Calculated properties

BSO4F [Cc], start: r²SCAN by G0W0 from r²SCAN -> min. E_g^dir (G0W0, r2SCAN start) 11.02 eV, energy difference between the lowest direct and fundamental quasiparticle gaps (G₀W₀, r²SCAN starting point) 0.00 eV
Ca3P2 [Pnma], start: r²SCAN by G0W0 from r²SCAN -> min. E_g^dir (G0W0, r2SCAN start) 2.33 eV, energy difference between the lowest direct and fundamental quasiparticle gaps (G₀W₀, r²SCAN starting point) 0.23 eV
HP3-SiS2, start: r²SCAN by G0W0 from r²SCAN -> min. E_g^dir (G0W0, r2SCAN start) 4.79 eV, energy difference between the lowest direct and fundamental quasiparticle gaps (G₀W₀, r²SCAN starting point) 0.12 eV
WMoO6 [P3], start: r²SCAN by G0W0 from r²SCAN -> min. E_g^dir (G0W0, r2SCAN start) 3.71 eV, energy difference between the lowest direct and fundamental quasiparticle gaps (G₀W₀, r²SCAN starting point) 0.02 eV